We ran r2SCAN+rVV10 on Nb4O5Cl8 (#3) and found that its conventional cell volume is 377.2 Å³, its number of atoms in the cell is 17 and its volume per atom is 22.19 Å³.
When Sr2HfTiO6 (Amm2) is calculated with WC, the conventional cell volume is 259.2 Å³, the number of formula units Z is 2 and the volume per atom is 12.96 Å³.
When Pt6GaPb (#123) is calculated with r²SCAN, the conventional cell volume (8 atoms) is 128.9 Å³.
When RuPb2 (#123) is calculated with OFR2, the conventional cell volume is 69.83 Å³ and the number of atoms in the cell is 3.
When PbGe3O8 (Cmmm) is calculated with r2SCAN+rVV10, the conventional cell volume is 247.6 Å³ and the number of formula units Z is 2.
We ran GGA-PBEsol on Mg5In3 (#156) and found that its conventional cell volume (8 atoms) is 185.4 Å³ and its volume per atom is 23.18 Å³.
When Mg3CdSe4 (#215) is calculated with LDA, the conventional cell volume is 210.5 Å³, the number of atoms in the cell is 8 and the volume per atom is 26.31 Å³.
We ran r²SCAN on Pd5ZnP (#123) and found that its conventional cell volume is 103.0 Å³ and its number of atoms in the cell is 7.
When SiC3 (#8) is calculated with GFN1-xTB (tight binding), the conventional cell volume is 137.4 Å³ and the number of formula units Z is 4.
We ran r2SCAN+rVV10 on paraelectric tin hypothiodiphosphate and found that its conventional cell volume is 460.2 Å³ and its number of atoms in the cell is 20.
When V2TaNbC4 (Pmm2) is calculated with MACE-MPA-0 (machine-learned potential), the conventional cell volume is 81.80 Å³, the number of atoms in the cell is 8 and the volume per atom is 10.22 Å³.
When Cu6Ag (Immm) is calculated with r²SCAN, the conventional cell volume is 172.6 Å³ and the number of formula units Z is 2.
When La2Cu2In (#127) is calculated with r²SCAN, the conventional cell volume is 242.8 Å³ and the number of formula units Z is 2.
We ran r2SCAN+rVV10 on RbAgPS3 (#12) and found that its conventional cell volume (Z = 4) is 596.6 Å³ and its volume per atom is 24.86 Å³.
When TaCoNi (#63) is calculated with EAM (force field) (remark: doubtful: it relaxed to a cell whose proportions differ from the given one's by over 8%), the conventional cell volume (12 atoms) is 156.6 Å³ and the volume per atom is 13.05 Å³.
When HfPdMn (I4mm) is calculated with r²SCAN, the conventional cell volume (6 atoms) is 101.6 Å³.